{"compound": "Li2NiO3", "space_group": "C2/m, #12", "method": "DFT (r2SCAN)", "magnetic moment [μB per formula unit]": 0.00}
{"compound": "Y2BeSi2", "space_group": "Amm2", "method": "DFT (r2SCAN)", "magnetic moment [μB per formula unit]": 0.22}